DFT results

Calculations on orthorhombic Cs6Cr7Te10 (No. 38) with HSE06 yield a calculated energy gap of 1.80 eV.